Simulation summary

Task: estimate the r2SCAN+rVV10 result for monoclinic PaPuBr6 (C2/m, no. 12).
Answer: energy above the convex hull 58 meV atom⁻¹, cohesive energy (E_coh) 4.16 eV/atom, DOS at the Fermi level 0.48 per eV per atom, bare Sommerfeld coefficient 9.12 mJ/(mol K²), crystal density 5.51 g/cm^3 and spin-orbit-corrected formation energy per atom -1.696 eV/atom

Q: What does DFT (r2SCAN) give for cubic Cr4SnSe8 (F-43m, no. 216)?
A: The energy above the convex hull is 5 meV atom⁻¹, the cohesive energy (E_coh) is 3.61 eV/atom, the DOS at the Fermi level is 0.14 per eV per atom, the bare Sommerfeld coefficient is 4.4 mJ/(mol K²), the crystal density is 5.23 g/cm^3 and the spin-orbit-corrected formation energy per atom is -0.733 eV/atom.

Q: What does DFT (r2SCAN) give for monoclinic AgZnGa4 (P2/c, no. 13)?
A: The energy above the convex hull is 114 meV atom⁻¹, the cohesive energy (E_coh) is 2.52 eV/atom, the DOS at the Fermi level is 0.32 per eV per atom, the bare Sommerfeld coefficient is 4.50 mJ/(mol K²) and the crystal density is 7.22 g/cm^3.

Task: estimate the r2SCAN, harmonic, at constant volume result for trigonal Nd8Al3N6 (P-3m1, no. 164).
Answer: isochoric heat capacity at 298 K from r2SCAN harmonic lattice dynamics 377 J/(mol K)

Q: What does DFT (r2SCAN) give for trigonal AgSbTeO6 (P-31c, no. 163)?
A: The S_vib(50 K) is 22.5 J/(mol K), the S_vib(100 K) is 60.3 J/(mol K), the S_vib(200 K) is 129.6 J/(mol K), the S_vib(298 K) is 189.0 J/(mol K), the S_vib(600 K) is 321.3 J/(mol K) and the S_vib(1000 K) is 430.2 J/(mol K).

Task: estimate the r2SCAN, harmonic result for rhombohedral Ni4Ga3Ge (R3, no. 146).
Answer: r2SCAN ratio of the top to the bottom of the first phonon gap (1 if gapless) 1, r2SCAN ZPE 33.2 meV atom⁻¹ and lattice vibrational entropy (r2SCAN, T = 298 K) 248.0 J/(mol K)

Task: estimate the r2SCAN+rVV10 result for amorphous Sb26Ge18Se56 (remark: a learned potential made the glass).
Answer: vibrational entropy at 300 K 5.16 k_B per atom and E_ZPE 24.3 meV atom⁻¹

Q: What does PBEsol+DMFT give for tetragonal Ti4MoCu3 (P4/mmm, no. 123)?
A: The linear specific heat coefficient γ is 47.328 mJ/(mol K²).

Q: What does DFT-PBEsol give for MoWNi8 (P4/m)?
A: The orientation-averaged linear thermal expansion coefficient αL(300 K) is 8.668 ppm/°C, the heat-capacity-weighted average of the mode Grüneisen parameters at 300 K is 1.920, the Cp at 300 K is 239.9 J/(mol K) and the absolute entropy at 298.15 K is 283.0 J/(mol K).

Task: estimate the PBEsol+DMFT result for TiTaCr4 (F-43m).
Answer: linear specific heat coefficient γ 10.296 mJ/(mol K²)

Q: What does DFT (r2SCAN) give for tetragonal La5AuGa4 (P4/mmm, no. 123)?
A: The energy above the convex hull is 72 meV atom⁻¹, the cohesive energy (E_coh) is 4.10 eV/atom, the DOS at the Fermi level is 0.68 per eV per atom, the bare Sommerfeld coefficient is 16.0 mJ/(mol K²), the crystal density is 7.25 g/cm^3 and the spin-orbit-corrected formation energy per atom is -0.663 eV/atom.

Q: What does DFT (r2SCAN) give for monoclinic ScPt3Si2 (C2/m, no. 12)?
A: The energy above the convex hull is 52 meV atom⁻¹, the cohesive energy (E_coh) is 6.08 eV/atom, the DOS at the Fermi level is 0.41 per eV per atom, the bare Sommerfeld coefficient is 5.82 mJ/(mol K²), the crystal density is 11.86 g/cm^3 and the spin-orbit-corrected formation energy per atom is -0.986 eV/atom.

Q: What does r2SCAN+rVV10 give for orthorhombic BiSeI (Pnma, no. 62)?
A: The constant-volume heat capacity (Cv, 50 K) is 43.2 J/(mol K), the constant-volume heat capacity (Cv, 100 K) is 62.4 J/(mol K), the constant-volume heat capacity (Cv, 200 K) is 71.1 J/(mol K), the constant-volume heat capacity (Cv, 298 K) is 73.2 J/(mol K), the constant-volume heat capacity (Cv, 600 K) is 74.4 J/(mol K) and the constant-volume heat capacity (Cv, 1000 K) is 74.7 J/(mol K).

Q: What does DFT (r2SCAN) give for trigonal La2Pd9Sn4 (P-3m1, no. 164)?
A: The energy above the convex hull is 98 meV atom⁻¹, the cohesive energy (E_coh) is 4.50 eV/atom, the DOS at the Fermi level is 0.51 per eV per atom, the bare Sommerfeld coefficient is 18.0 mJ/(mol K²), the crystal density is 9.47 g/cm^3 and the spin-orbit-corrected formation energy per atom is -0.642 eV/atom.

Q: What does r2SCAN+U give for quadruple perovskite BiMn7O12 (Cm, no. 8)?
A: The energy above the convex hull is 32 meV atom⁻¹, the DOS at the Fermi level is 0.13 per eV per atom, the bare Sommerfeld coefficient is 6.0 mJ/(mol K²), the crystal density is 6.20 g/cm^3 and the spin-orbit-corrected formation energy per atom is -1.894 eV/atom.

Task: estimate the PBEsol+DMFT result for orthorhombic MgLa2Co2 (Cmmm, no. 65) (+1.2% uniaxial strain along [001]).
Answer: linear specific heat coefficient γ 21.140 mJ/(mol K²)